DFT results

r²SCAN run on Ag2HgO4 [I4_1/a, tetragonal] finished: cell volume V (Z = 4) = 359.0 Å³
LAK run on L12 TaRh3 [Pm-3m] finished: unit cell volume (Z = 1) = 60.12 Å³
r²SCAN+rVV10 run on Hg3B4O8 [P-1, triclinic] finished: cell volume V = 191.1 Å³, number of formula units Z = 1
GGA-PBE run on AgCo2Sn [F-43m, cubic] finished: volume of the unit cell = 243.3 Å³, number of formula units Z = 4